With HSE06, we obtain for trigonal Al4Cu5Pt in P3m1, trigonal (-1.2% biaxial strain in the (0001) plane) a strain energy E_s of 3.509 meV/atom and a mean in-plane stress σ_∥ (positive = tensile) of -3.236 GPa.
Calculations on NaCaIrH6 in P4/nmm (+1.6% biaxial strain in the (001) plane) with MS-B86bl yield a strain energy E_s of 1.289 meV/atom and a mean in-plane stress σ_∥ (positive = tensile) of 1.368 GPa.
Calculations on orthorhombic tridymite (SiO2) in C2221, orthorhombic (+2% uniaxial strain along [100]) with WC yield a strain energy E_s of 0.814 meV/atom and a uniaxial stress (tension positive) of 1.042 GPa.
With r2SCAN, we obtain for Rb2TeSeS4 in P1 (+2.4% uniaxial strain along [001]) a strain energy E_s of 0.686 meV/atom and a uniaxial stress (tension positive) of 0.276 GPa.
With MEAM (force field), we obtain for Pt5Ni2 in I4/mmm (+0.5% uniaxial strain along [110]) a strain energy E_s of 0.178 meV/atom and a uniaxial stress (tension positive) of 0.820 GPa.
Calculations on orthorhombic Al3B2As5 in Imm2, orthorhombic (+3% biaxial strain in the (100) plane) with r2SCAN yield a strain energy E_s of 23.21 meV/atom and a mean in-plane stress σ_∥ (positive = tensile) of 6.254 GPa.
Calculations on ε-TeI4 (+2.4% biaxial strain in the (001) plane, other dimensions held) with SevenNet-0+D3(BJ) (machine-learned potential) yield a strain energy E_s of 3.991 meV/atom and a mean in-plane stress σ_∥ (positive = tensile) of 0.553 GPa.
Calculations on tetragonal SnCdPb2S4 in P4mm, tetragonal (+1.5% biaxial strain in the (001) plane) with BEEF-vdW yield a strain energy E_s of 3.798 meV/atom and a mean in-plane stress σ_∥ (positive = tensile) of 1.604 GPa.
With r2SCAN, we obtain for rhombohedral CaMgO2 in R-3m, rhombohedral (-0.8% biaxial strain in the (0001) plane) a strain energy E_s of 1.398 meV/atom and a mean in-plane stress σ_∥ (positive = tensile) of -2.471 GPa.
With vdW-DF3-opt1, we obtain for tetragonal SnZnCu2S4 in I-4, tetragonal (+1.2% biaxial strain in the (001) plane) a strain energy E_s of 1.377 meV/atom and a mean in-plane stress σ_∥ (positive = tensile) of 0.959 GPa.
With PET-OMat-S (machine-learned potential), we obtain for zinc-blende ZnSe in F-43m, cubic (-3% uniaxial strain along [001]) a strain energy E_s of 2.903 meV/atom and a uniaxial stress (tension positive) of -1.293 GPa.
With SevenNet-l3i5 (machine-learned potential), we obtain for monoclinic Ti3Pb2O8 in C2/m, monoclinic (+0.5% biaxial strain in the (010) plane) a strain energy E_s of 0.271 meV/atom and a mean in-plane stress σ_∥ (positive = tensile) of 0.606 GPa.
With PET-OMat-S (machine-learned potential), we obtain for tetragonal PdTa in P4/nmm, tetragonal (+2% uniaxial strain along [100]) a strain energy E_s of 0.531 meV/atom and a uniaxial stress (tension positive) of 0.523 GPa.
Calculations on cubic Mo3Ti in Fm-3m, cubic (+3% biaxial strain in the (111) plane, other dimensions held) with EAM (force field) yield a strain energy E_s of 40.22 meV/atom and a mean in-plane stress σ_∥ (positive = tensile) of 12.42 GPa.
With vdW-DF3-opt2, we obtain for HfSnPtSe6 in R3 (+2.4% biaxial strain in the (0001) plane, other dimensions held) a strain energy E_s of 9.016 meV/atom and a mean in-plane stress σ_∥ (positive = tensile) of 2.715 GPa.
With LDA, we obtain for BaSi2 in P4332 (+2% biaxial strain in the (111) plane, other dimensions held) a strain energy E_s of 8.845 meV/atom and a mean in-plane stress σ_∥ (positive = tensile) of 2.800 GPa.